Simulation summary

orthorhombic Sc-Rh-Zn compound Sc3RhZn [Cmcm, orthorhombic] / r2SCAN meta-GGA / hydrostatic bulk modulus 85.9 GPa
orthorhombic lithium vanadium oxide (LiV2O5) [Cmc21, orthorhombic] / r2SCAN+U / hydrostatic bulk modulus 65.3 GPa
cubic W-Zn compound WZn6 [Fm-3m, cubic] / r2SCAN meta-GGA / hydrostatic bulk modulus 115 GPa
W6MoCr [Cmmm] / r2SCAN meta-GGA / hydrostatic bulk modulus 300 GPa
orthorhombic Sr-Cu-Ga compound Sr2CuGa3 [Fmmm, orthorhombic] / r2SCAN meta-GGA / hydrostatic bulk modulus 44.1 GPa
NaSrSb [P-62m] / r2SCAN+rVV10 / hydrostatic bulk modulus 32.4 GPa
orthorhombic InP4N7 [Pmn21, orthorhombic] / r2SCAN meta-GGA / hydrostatic bulk modulus 118 GPa
Nd3Si2S8I [C2/c] / r2SCAN meta-GGA / hydrostatic bulk modulus 52.2 GPa
tetragonal Y-Ir-Sn compound Y5Ir4Sn [P4/mmm, tetragonal] / r2SCAN meta-GGA / hydrostatic bulk modulus 106 GPa
trigonal barium niobium oxide (Ba8Nb7O24) [P3m1, trigonal] / r2SCAN meta-GGA / hydrostatic bulk modulus 124 GPa
monoclinic BaSn2O2(OH)2 [P21/m, monoclinic] / r2SCAN+rVV10 / hydrostatic bulk modulus 29.8 GPa
trigonal sodium scandium fluoride (NaScF4) [P31, trigonal] / r2SCAN meta-GGA / hydrostatic bulk modulus 66.0 GPa